crystal; symmetry; system; functional; spread of the adsorption energy of O over BEEF-vdW's ensemble [eV]
(1 0 3) La1 Mn2 Si2 surface; I4/mmm; slab: large; the study of adsorption in BEEF-vdW (on RPBE's structures); 0.33